First-principles data

We ran r²SCAN, with a whole hole on Cr5(PO4)4 (P-1) and found that its O K-edge XANES first-peak cross section (full core hole) is 1.737 Mb, its O K-edge first-peak energy with a full core hole is 537.44 eV, its position of the first maximum in the first derivative of the full-core-hole O K-edge XAS spectrum is 532.2 eV and its energy of the strongest O K-edge peak (full core hole) is 537.4 eV.